First-principles data

* GaAs grown in a hydrogen ambient (10^−1 bar, 600 °C, anion share 0.33) with Zn at a doping level of 10^18.8 cm⁻³ and given a post-growth anneal at 475 °C: HSE (33% exact exchange) with charged-cell correction acceptor ionization energy 0.0236 eV